Calculated properties

orthorhombic TlMnBr3 [Pnma]; r²SCAN+U+rVV10; electron mass (along b): 0.36 m_e; electron mass (along a): 0.51 m_e; electron mass (along c): 13 m_e
orthorhombic K5AsS4F2 [Amm2]; r²SCAN+rVV10; electron mass (along a): 0.65 m_e; electron mass (along b): 1.2 m_e; electron mass (along c): 3.2 m_e
tetragonal K2LiSbO4 [I-4]; r2SCAN meta-GGA; electron mass (in the ab plane): 0.58 m_e; electron mass (along c): 0.50 m_e
triclinic C24H23NO5S [P1]; r²SCAN+rVV10; electron mass (along c): 2.3 m_e